Computed values

We ran r²SCAN+U+rVV10 on FeOF3 [P-1] and found that its bulk-to-shear modulus ratio is 1.56, its longitudinal sound velocity vL is 4.32 km/s, its shear sound velocity is 2.53 km/s, its average elastic wave velocity vm is 2.81 km/s, its θD is 339 K and its minimum lattice thermal conductivity is 0.86 W/(m K).
When La2C2Se [C2/c] is calculated with DFT (r2SCAN) (remark: metallic, and in good metals electrons carry most of the heat), the bulk-to-shear modulus ratio is 2.32, the longitudinal sound velocity vL is 4.49 km/s, the shear sound velocity is 2.35 km/s, the average elastic wave velocity vm is 2.63 km/s, the θD is 280 K and the minimum lattice thermal conductivity is 0.65 W/(m K).
We ran DFT (r2SCAN) on Sc3Rh4As4 [Immm] (remark: metallic, and in good metals electrons carry most of the heat) and found that its bulk-to-shear modulus ratio is 2.30, its longitudinal sound velocity vL is 5.67 km/s, its shear sound velocity is 2.98 km/s, its average elastic wave velocity vm is 3.33 km/s, its θD is 390 K and its minimum lattice thermal conductivity is 1.0 W/(m K).
We ran DFT (r2SCAN) on MgZnCo4S8 [F-43m] and found that its bulk-to-shear modulus ratio is 2.10, its longitudinal sound velocity vL is 6.53 km/s, its shear sound velocity is 3.53 km/s, its average elastic wave velocity vm is 3.93 km/s, its θD is 463 K and its minimum lattice thermal conductivity is 1.2 W/(m K).
We ran r²SCAN+rVV10 on La5InSe4 [I4/m] (remark: metallic, and in good metals electrons carry most of the heat) and found that its bulk-to-shear modulus ratio is 1.91, its longitudinal sound velocity vL is 4.21 km/s, its shear sound velocity is 2.34 km/s, its average elastic wave velocity vm is 2.60 km/s, its θD is 251 K and its minimum lattice thermal conductivity is 0.52 W/(m K).
When RhAsS [Pca2_1] is calculated with DFT (r2SCAN), the bulk-to-shear modulus ratio is 1.53, the longitudinal sound velocity vL is 6.39 km/s, the shear sound velocity is 3.78 km/s, the average elastic wave velocity vm is 4.19 km/s, the θD is 491 K and the minimum lattice thermal conductivity is 1.2 W/(m K).
When Hg2CdO2(SO4) [P-1] is calculated with DFT (r2SCAN), the bulk-to-shear modulus ratio is 3.67, the longitudinal sound velocity vL is 3.47 km/s, the shear sound velocity is 1.55 km/s, the average elastic wave velocity vm is 1.75 km/s, the θD is 213 K and the minimum lattice thermal conductivity is 0.61 W/(m K).
We ran DFT (r2SCAN) on CaLaZn2Si2 [P-3m1] (remark: metallic, and in good metals electrons carry most of the heat) and found that its bulk-to-shear modulus ratio is 1.34, its longitudinal sound velocity vL is 5.42 km/s, its shear sound velocity is 3.32 km/s, its average elastic wave velocity vm is 3.67 km/s, its θD is 390 K and its minimum lattice thermal conductivity is 0.86 W/(m K).
When Ti3Nb2B6 [Cmmm] is calculated with DFT (r2SCAN) (remark: metallic, and in good metals electrons carry most of the heat), the bulk-to-shear modulus ratio is 1.17, the longitudinal sound velocity vL is 9.60 km/s, the shear sound velocity is 6.07 km/s, the average elastic wave velocity vm is 6.68 km/s, the θD is 913 K and the minimum lattice thermal conductivity is 2.6 W/(m K).
We ran r²SCAN+rVV10 on Ba3Cu2Sb4 [C2/m] (remark: metallic, and in good metals electrons carry most of the heat) and found that its bulk-to-shear modulus ratio is 1.82, its longitudinal sound velocity vL is 3.45 km/s, its shear sound velocity is 1.94 km/s, its average elastic wave velocity vm is 2.16 km/s, its θD is 204 K and its minimum lattice thermal conductivity is 0.41 W/(m K).
When Y6PdBi2 [P-62m] is calculated with r²SCAN+rVV10 (remark: metallic, and in good metals electrons carry most of the heat), the bulk-to-shear modulus ratio is 1.75, the longitudinal sound velocity vL is 4.02 km/s, the shear sound velocity is 2.29 km/s, the average elastic wave velocity vm is 2.55 km/s, the θD is 249 K and the minimum lattice thermal conductivity is 0.52 W/(m K).
We ran r²SCAN+rVV10 on Ag2CdSnSe2S2 [Fmm2] and found that its bulk-to-shear modulus ratio is 4.64, its longitudinal sound velocity vL is 3.68 km/s, its shear sound velocity is 1.51 km/s, its average elastic wave velocity vm is 1.70 km/s, its θD is 172 K and its minimum lattice thermal conductivity is 0.43 W/(m K).
When TaCoRhPd [Pmmm] is calculated with DFT (r2SCAN) (remark: metallic, and in good metals electrons carry most of the heat), the bulk-to-shear modulus ratio is 1.92, the longitudinal sound velocity vL is 5.48 km/s, the shear sound velocity is 3.04 km/s, the average elastic wave velocity vm is 3.38 km/s, the θD is 418 K and the minimum lattice thermal conductivity is 1.1 W/(m K).
When rock-salt CsCl is calculated with r²SCAN+rVV10, the bulk-to-shear modulus ratio is 2.58, the longitudinal sound velocity vL is 2.70 km/s, the shear sound velocity is 1.37 km/s, the average elastic wave velocity vm is 1.53 km/s, the θD is 132 K and the minimum lattice thermal conductivity is 0.25 W/(m K). In the lab, CsCl (CsCl structure, Pm-3m) shows a Debye temperature of 159 K (298 K, from elastic constants, from room-temperature elastic constants). In the lab, CsCl (CsCl type, Pm-3m) shows a longitudinal speed of sound of 2.82 km/s (286 K, Hill average from single-crystal constants, ultrasonic pulse) and a transverse speed of sound of 1.594 km/s (286 K, Hill average from single-crystal constants, ultrasonic pulse).
When YHfAg6 [Pmm2] is calculated with DFT (r2SCAN) (remark: metallic, and in good metals electrons carry most of the heat), the bulk-to-shear modulus ratio is 2.96, the longitudinal sound velocity vL is 3.86 km/s, the shear sound velocity is 1.86 km/s, the average elastic wave velocity vm is 2.09 km/s, the θD is 234 K and the minimum lattice thermal conductivity is 0.59 W/(m K).
When NbZn7 [Fm-3m] is calculated with DFT (r2SCAN) (remark: metallic, and in good metals electrons carry most of the heat), the bulk-to-shear modulus ratio is 3.05, the longitudinal sound velocity vL is 4.48 km/s, the shear sound velocity is 2.14 km/s, the average elastic wave velocity vm is 2.41 km/s, the θD is 292 K and the minimum lattice thermal conductivity is 0.81 W/(m K).
When La4GeBiN [Cmcm] is calculated with r²SCAN+rVV10 (remark: metallic, and in good metals electrons carry most of the heat), the bulk-to-shear modulus ratio is 2.38, the longitudinal sound velocity vL is 3.78 km/s, the shear sound velocity is 1.96 km/s, the average elastic wave velocity vm is 2.20 km/s, the θD is 213 K and the minimum lattice thermal conductivity is 0.45 W/(m K).
We ran DFT (r2SCAN) on CaLa5Y4 [P4/mmm] (remark: metallic, and in good metals electrons carry most of the heat) and found that its bulk-to-shear modulus ratio is 1.49, its longitudinal sound velocity vL is 3.33 km/s, its shear sound velocity is 1.98 km/s, its average elastic wave velocity vm is 2.19 km/s, its θD is 196 K and its minimum lattice thermal conductivity is 0.36 W/(m K).
When La3SbAsO [P2_1/m] is calculated with r²SCAN+rVV10 (remark: metallic, and in good metals electrons carry most of the heat), the bulk-to-shear modulus ratio is 1.65, the longitudinal sound velocity vL is 4.16 km/s, the shear sound velocity is 2.41 km/s, the average elastic wave velocity vm is 2.67 km/s, the θD is 257 K and the minimum lattice thermal conductivity is 0.52 W/(m K).
We ran r²SCAN+rVV10 on C6H6ClN5 [P2_1] and found that its bulk-to-shear modulus ratio is 3.05, its longitudinal sound velocity vL is 4.06 km/s, its shear sound velocity is 1.94 km/s, its average elastic wave velocity vm is 2.18 km/s, its θD is 296 K and its minimum lattice thermal conductivity is 0.92 W/(m K).
We ran DFT (r2SCAN) on Ba3Sr2Pd [Immm] (remark: metallic, and in good metals electrons carry most of the heat) and found that its bulk-to-shear modulus ratio is 1.83, its longitudinal sound velocity vL is 2.44 km/s, its shear sound velocity is 1.37 km/s, its average elastic wave velocity vm is 1.53 km/s, its θD is 121 K and its minimum lattice thermal conductivity is 0.20 W/(m K).
We ran DFT (r2SCAN) on Be3N2 [Ia-3] and found that its bulk-to-shear modulus ratio is 1.13, its longitudinal sound velocity vL is 13.4 km/s, its shear sound velocity is 8.56 km/s, its average elastic wave velocity vm is 9.41 km/s, its θD is 1488 K and its minimum lattice thermal conductivity is 4.8 W/(m K).
When TaNb2B2 [P4/mbm] is calculated with DFT (r2SCAN) (remark: metallic, and in good metals electrons carry most of the heat), the bulk-to-shear modulus ratio is 1.37, the longitudinal sound velocity vL is 7.03 km/s, the shear sound velocity is 4.28 km/s, the average elastic wave velocity vm is 4.73 km/s, the θD is 604 K and the minimum lattice thermal conductivity is 1.6 W/(m K).
When LaAu6Al4 [P-6m2] is calculated with DFT (r2SCAN) (remark: metallic, and in good metals electrons carry most of the heat), the bulk-to-shear modulus ratio is 3.07, the longitudinal sound velocity vL is 3.85 km/s, the shear sound velocity is 1.83 km/s, the average elastic wave velocity vm is 2.06 km/s, the θD is 233 K and the minimum lattice thermal conductivity is 0.60 W/(m K).